Simulation summary

With r²SCAN, with independent particles, we obtain for Ba4Pb3Ti4Nb4O24 [P-42m] a film's extinction coefficient k at 248 nm of 1.40 and a film's refractive index n at 248 nm of 2.82.